## SbAsO4 (P21/m)
r2SCAN and r2SCAN+rVV10 results
total (electronic + ionic) dielectric constant: 16.5

## NbAg3S2TeSe (Cm, no. 8), under biaxial strain of +2% in the (001) plane, other dimensions fixed
DFT-r2SCAN results
total (electronic + ionic) dielectric constant: 5.7

## HP-clinoenstatite MgSiO3
DFT-r2SCAN results
total (electronic + ionic) dielectric constant: 7.3
experimental value: MgSiO3 (phase not stated): static permittivity 6 (ceramic, at 1 MHz)

## alpha-TbB3O6
DFT-r2SCAN results
total (electronic + ionic) dielectric constant: 8.8

## ZnMg3O2S2 (C2, no. 5)
DFT-PBEsol results
total (electronic + ionic) dielectric constant: 8.2

## Ca4P6O19 (P-1, no. 2)
DFT-r2SCAN results
total (electronic + ionic) dielectric constant: 8.1

## Ge3SeS2 (P21/m)
r2SCAN and r2SCAN+rVV10 results
total (electronic + ionic) dielectric constant: 24.8

## PbIBr (Pnma, no. 62)
r2SCAN and r2SCAN+rVV10 results
total (electronic + ionic) dielectric constant: 38.3

## K2NiAs2 (Cmcm)
r2SCAN and r2SCAN+rVV10 results
total (electronic + ionic) dielectric constant: 12.3

## Rb4KH5 (R-3m), -1% biaxial strain in the (0001) plane
DFT-r2SCAN results
total (electronic + ionic) dielectric constant: 7.3

## W2NiLi2O8 (P-1, no. 2)
r2SCAN+U and HSE06 results
total (electronic + ionic) dielectric constant: 13.2

## Tb2O2Te (I4/mmm, no. 139)
DFT-r2SCAN results
total (electronic + ionic) dielectric constant: 21.7